{"compound": "Ni₁₂FeHf₃", "space_group": "#123", "method": "r2SCAN meta-GGA", "magnetic moment [μB per atom]": 0.00}